{"formula": "Na2Fe(AsO4)(CO3)", "sg": "P21/m", "xc": "r2SCAN+U", "CBM effective mass [m₀]": 18.00}